DFT results

We ran r2SCAN on MgTiIrGa (F-43m) and found that its highest polar longitudinal optical phonon frequency is 342 1/cm.
We ran r2SCAN on Pb2YSbO6 (C2/c) and found that its C44 is 71.4 GPa, its C55 is 65.8 GPa, its C66 is 57.7 GPa, its C15 is -8.9 GPa, its C25 is 18.7 GPa and its C35 is 5.7 GPa.